Calculated properties

formula	symmetry	method	result
Au₄Li₃NaBr₈	R3̄m	HSE06	unit cell volume (hexagonal axes, 48 atoms) 1410 Å³
SiPo2	P21/c	r2SCAN	volume of the unit cell (Z = 12) 1319 Å³
Zn₈CdMgSe₁₀	P3m1	PBEsol	unit cell volume (20 atoms) 465.2 Å³; volume per atom 23.26 Å³
triclinic W₂La₂O₉	-	r2SCAN	cell volume 350.7 Å³; number of formula units Z 2
TiHf₂WS₅Se₃	Pm	PBE+D3(BJ)	unit cell volume 246.7 Å³; number of atoms in the cell 12
Al₂GaIn₂Sb₅	Imm2	PET-OMat-S (machine-learned potential)	unit cell volume 650.7 Å³; number of formula units Z 2
ZnFe	P4/mmm	r2SCAN	cell volume V 25.04 Å³; number of atoms in the cell 2; volume per atom 12.52 Å³
dolomite MgCaC₂O₆	R3̄	r2SCAN	unit cell volume (hexagonal axes) 319.3 Å³; number of atoms in the cell 30
FeB-type MnB	Pnma	TM	conventional cell volume 65.66 Å³; number of atoms in the cell 8
BiAgTe₂	P6₃mc	r2SCAN+rVV10	conventional cell volume 259.2 Å³; number of atoms in the cell 8
Rh₇V	Fm3̄m	SCAN	cell volume V (Z = 4) 430.1 Å³
NiSrGe₂	R3̄m	PBEsol	volume of the unit cell (hexagonal axes) 236.7 Å³; number of atoms in the cell 12
marcasite FeS2	Pnnm	LDA	unit cell volume 76.35 Å³; number of atoms in the cell 6; volume per atom 12.72 Å³
GaAlN₂	R3m	HSE06	volume of the unit cell (hexagonal axes) 261.2 Å³; number of formula units Z 6
NbRu2Ti	Fm-3m	PET-MAD-S 1.6 (machine-learned potential)	cell volume 245.7 Å³; number of atoms in the cell 16; volume per atom 15.36 Å³
Ba₄SeTe₃	Pmmm	r2SCAN	conventional cell volume 337.8 Å³; number of formula units Z 1